Task: estimate the PET-MAD corrected by r2SCAN, by classical dynamics result for Ca2HfO4 (Pbam, #55).
Answer: average linear CTE (300–1200 K, MD with a DFT-corrected MLIP) 12.7 ×10⁻⁶ K⁻¹